Computed values

Compound, Space group, System, Method, Remark, Barrier to splitting gaseous CH4 in r2SCAN [eV], Barrier to splitting adsorbed CH4 in r2SCAN [eV], Transition-state energy for splitting CH4 in r2SCAN [eV]
AgPtAsS2, Cmc21, (130)-oriented surface, r²SCAN, "on (130), C next to Pt, H to Pt and S", 1.039, 1.14, 1.04